DFT results

Fm-3m Pd(111) on P-3m1 SrMg2Sb2(0001) | r²SCAN+rVV10 | shortest distance across the interface 2.58 Å | dipole-induced potential shift at the interface 2.00 eV
fcc Ag(110) grown on cubic Rb2PtCl6(110) | r²SCAN+rVV10 | shortest distance across the interface 2.62 Å | dipole-induced potential shift at the interface -1.01 eV
Fm-3m Co(111) on P4/nmm BaZrN2(001) | r²SCAN+rVV10 | shortest distance across the interface 3.19 Å | dipole-induced potential shift at the interface 2.83 eV
SrCaSi(100) deposited on SiC$_{2}$N$_{4}$(100), lattice match 2 | r²SCAN+rVV10 | shortest distance across the interface 2.24 Å | dipole-induced potential shift at the interface -1.55 eV
C2/m CuAl(10-1) on R-3c AlF3(0001) | r²SCAN+rVV10 | shortest distance across the interface 1.79 Å | dipole-induced potential shift at the interface -2.54 eV
Im-3m W(100) on P4/nmm PbClF(001) | r²SCAN+rVV10 | shortest distance across the interface 2.46 Å | dipole-induced potential shift at the interface -0.76 eV
Ag$_{2}$F(01$\bar{1}$1) deposited on BP(110) | r²SCAN+rVV10 | shortest distance across the interface 1.43 Å | dipole-induced potential shift at the interface -0.60 eV
VP(10$\bar{1}$0) deposited on Hf$_{2}$N$_{2}$S(0001) | r²SCAN+rVV10 | shortest distance across the interface 1.71 Å | dipole-induced potential shift at the interface 0.26 eV
MnAs(10$\bar{1}$0) deposited on MgF$_{2}$(100) | r²SCAN+rVV10 | shortest distance across the interface 2.77 Å | dipole-induced potential shift at the interface -0.16 eV
P42/mnm GeO2(101) on C2/c ZnSiO3(100) | r²SCAN+rVV10 | shortest distance across the interface 2.00 Å
ZnSiN$_{2}$(010) deposited on Ca$_{2}$Ta$_{2}$O$_{7}$(100) | r²SCAN+rVV10 | shortest distance across the interface 1.68 Å | dipole-induced potential shift at the interface 0.13 eV
TiN(100) deposited on TiPtSn(110) | r²SCAN+rVV10 | shortest distance across the interface 2.21 Å | dipole-induced potential shift at the interface -1.71 eV
LaNi$_{2}$(100) deposited on SrSiO$_{3}$(11$\bar{1}$) | r²SCAN+rVV10 | shortest distance across the interface 2.30 Å | dipole-induced potential shift at the interface -0.02 eV
Pm-3m LaB6(111) on Pnma LaYO3(110) | r²SCAN+rVV10 | shortest distance across the interface 1.52 Å | dipole-induced potential shift at the interface 2.14 eV
Pt(111) deposited on hexagonal BN(0001) | r²SCAN+rVV10 | shortest distance across the interface 3.18 Å | dipole-induced potential shift at the interface 0.97 eV
Pm-3m CoAl(110) on P4/nmm ThOTe(001) | r²SCAN+rVV10 | shortest distance across the interface 2.45 Å | dipole-induced potential shift at the interface 0.347 eV